Task: estimate the HSE06+D3 result for Cs2Pt (P-3m1).
Answer: computed electronic band gap 1.8 eV